Simulation summary

[PBE+U] Gd6Ir7Al16 (space group Fm-3m): cell volume (116 atoms) = 2044 Å³
[PET-OMAD-S (machine-learned potential)] Sc3Al2N5 (space group C2/m): unit cell volume (20 atoms) = 201.5 Å³
[r2SCAN+rVV10] CsLa3SnTe3 (space group Pm-3m): volume of the conventional unit cell = 301.5 Å³, number of atoms in the cell = 8
[PBEsol] In4AlAs5 (space group I-4m2): volume of the conventional unit cell = 540.4 Å³, number of formula units Z = 2
[r²SCAN] Zr4VFe5 (space group P4/mmm): conventional cell volume (10 atoms) = 158.3 Å³
[rVV10] TaNb2WTe8 (space group Imm2): unit cell volume (Z = 2) = 659.2 Å³
[r2SCAN+rVV10] Zr4Ni4Ge3Si (space group P-43m): volume of the conventional unit cell = 197.6 Å³, number of formula units Z = 1
[r²SCAN] Ca2Au3 (space group P-3m1): unit cell volume = 126.7 Å³, number of atoms in the cell = 5
[PET-OMat-S (machine-learned potential)] Sc2GaAl2N5 (space group Imm2): conventional cell volume (20 atoms) = 247.7 Å³, volume per atom = 12.38 Å³
[r²SCAN] NiTeSe (space group Pmn21): unit cell volume (6 atoms) = 126.3 Å³, volume per atom = 21.05 Å³
[SevenNet-0 (machine-learned potential)] PdPt2Al4 (space group C2/m): unit-cell volume = 226.2 Å³, number of atoms in the cell = 14, volume per atom = 16.15 Å³
[MACE-MPA-0 (machine-learned potential)] CaPbHf2O6 (space group P4/mmm): cell volume V = 140.7 Å³, number of atoms in the cell = 10